krypton (No. 194), +2% uniaxial strain along [1-100], other dimensions held
functional: HSE06+BSE
binding energy of the lowest direct exciton: 2.052 eV
energy of the lowest bright exciton: 6.580 eV
refractive index at 589 nm with excitons: 1.443
observed: unstrained Kr (fcc, Fm-3m): exciton binding energy = 1.53 eV (Wannier series Rydberg, fitted for n >= 2); unstrained Kr (solid, Fm-3m): refractive index = 1.367 (at 589 nm, 67 K)

half-Heusler CoMnTe, -1.5% uniaxial strain along [111]
functional: PET-OMat-S (machine-learned potential)
lowest optical phonon at the zone centre (negative if imaginary): 177.7 cm⁻¹

O6SbSrV (No. 2), P-1 order with 33% unlike pairs
functional: r2SCAN
volume: 14.0 Å³ per atom

KCe(SO4)2·H2O (P21/c)
functional: r2SCAN+U
mean Bader basin volume (K): 20.4 Å³
mean Bader basin volume (Ce): 17.0 Å³
mean Bader basin volume (H): 2.0 Å³
mean Bader basin volume (S): 3.5 Å³
mean Bader basin volume (O): 16.0 Å³

TbSnGe (Cmcm)
functional: r2SCAN
interband ε2 (3 eV): 16
interband ε2 (5 eV): 9.7

HgB12H12 (C2/c)
functional: r2SCAN
energy above hull: 7 meV/atom
cohesive energy: 4.22 eV/atom
density: 2.31 g/cm³
formation energy with spin-orbit coupling: -0.111 eV/atom

CrO12P3V2 (No. 15)
functional: r2SCAN+U
shear modulus: 58.0 GPa
Young's modulus: 155 GPa
Poisson ratio: 0.34
density: 3.44 g/cm³
hydrostatic bulk modulus: 159 GPa
universal anisotropy index: 0.28

AuIn2Pd (No. 123), at 10 GPa
functional: r2SCAN-L
density of states within about 0.2 eV of the Fermi level: 0.245 states/eV per atom
mean Fermi velocity: 11.27 10⁵ m/s

CaTi2Ir2 (I4/mmm)
functional: r2SCAN
volume: 19.4 Å³ per atom

ruthenium tetracarbonyl (No. 72), free carriers (electrons)
functional: r2SCAN + SOC
Seebeck coefficient at 900 K (doping 1e+18 per cm³): -849 μV/K
Seebeck coefficient at 900 K (doping 1e+19 per cm³): -651 μV/K
Seebeck coefficient at 900 K (doping 1e+20 per cm³): -452 μV/K
Seebeck coefficient at 900 K (doping 1e+21 per cm³): -253 μV/K

AsBi2P3Sn8 (No. 6)
functional: HSE06
density of states within about 0.4 eV of the Fermi level: 0.315 states/eV per atom

Ag2CdSiTe4 (No. 121), Al_Si
functional: HSE06
transition level above valence band (0/-1): 0.04 eV
transition level below conduction band (0/-1): 1.07 eV

BaHo2O4 (Pnma), at 600 K
functional: r2SCAN
lattice thermal conductivity: 3.2 W/(m K)
isotopically pure lattice thermal conductivity: 3.2 W/(m K)
lattice thermal conductivity in 100 nm grains: 2.5 W/(m K)
lattice thermal diffusivity: 1.2 mm²/s
isochoric heat capacity: 2.59 MJ/(m³ K)
heat capacity weighted anharmonic linewidth percent of frequency: 4.9

NSc2 (No. 166)
functional: r2SCAN
resistivity times mean free path along worst axis: 428 ×10⁻¹⁶ Ω m²
spin polarisation of current: 14 %

Fe6Ga6Yb (No. 71)
functional: r2SCAN
site moments (Yb): -0.25 μB

AgBrF8Rb2 (No. 71)
functional: r2SCAN
electron density of states mass: 41 m_e
effective density of conduction states at 300 K: 6.5e+21 per cm³
distance to the next conduction band: 2.43 eV
hole mass: 19 m_e
hole density of states mass: 20 m_e
effective density of valence states at 300 K: 2.2e+21 per cm³